| Compound | Symmetry | Case | Functional | Result |
|---|---|---|---|---|
| monoclinic Ca2InVO6 | P21/c | at a temperature of 300 K | r2SCAN | lattice component of thermal conductivity (κl) 3.4 W/m·K; isotope-pure lattice thermal conductivity (LTC) 3.4 W/m·K; lattice thermal conductivity including grain-boundary scattering (100 nm grains) 2.8 W/m·K; lattice thermal diffusivity 1.2 mm²/s; volumetric specific heat at constant volume 2.82 MJ/(m³ K); heat-capacity-weighted relative anharmonic linewidth (% of phonon frequency) 4.4 |
| rhombohedral CdAlAsSe | R3m | at a temperature of 600 K | r²SCAN+rVV10 | lattice thermal conductivity along the a axis 5.3 W/m·K; b-axis lattice thermal conductivity 5.3 W/m·K; lattice thermal conductivity along the c axis 3.8 W/m·K |
| tetragonal Ag2CuAsS4 | I-4 | at a temperature of 300 K | r2SCAN | lattice component of thermal conductivity (κl) 0.44 W/m·K; isotope-pure lattice thermal conductivity (LTC) 0.44 W/m·K; lattice thermal conductivity including grain-boundary scattering (100 nm grains) 0.41 W/m·K; lattice thermal diffusivity 0.24 mm²/s; volumetric specific heat at constant volume 1.82 MJ/(m³ K); heat-capacity-weighted relative anharmonic linewidth (% of phonon frequency) 7.4 |
| NdMnO3 | Pnma | at 600 K | r²SCAN+U | lattice component of thermal conductivity (κl) 3.4 W/m·K; isotope-pure lattice thermal conductivity (LTC) 3.4 W/m·K; lattice thermal conductivity including grain-boundary scattering (100 nm grains) 2.8 W/m·K; lattice thermal diffusivity 1.1 mm²/s; volumetric specific heat at constant volume 3.23 MJ/(m³ K); heat-capacity-weighted relative anharmonic linewidth (% of phonon frequency) 4.2 |